DFT (r2SCAN) predicts that fergusonite erbium orthotantalate (space group C2/c, monoclinic) (remark: without LO-TO splitting) has a top zone-centre optical mode of 825 cm-1.